DFT results

According to r2SCAN meta-GGA, Zr5InSn3 (P63/mcm) has a principal component of the electric field gradient at the indium site of 5.44 ×10²¹ V/m², an electric field gradient asymmetry η at the indium nucleus of 0.00, a magnitude of C$_{Q}$(In) of 101 MHz, a highest ν$_{NQR}$(In) of 16.9 MHz, a principal component of the electric field gradient at the tin site of -6.40 ×10²¹ V/m² and an electric field gradient asymmetry η at the tin nucleus of 0.83.